Cd3 Hg1 Se1 Te3 (R3m) / HSE / cell volume (hexagonal axes, 24 atoms) 809.6 Å³